Calculated properties

We ran SevenNet-l3i5 (machine-learned potential) on SrCu (P63/mmc) and found that its volume is 31 Å³ per atom.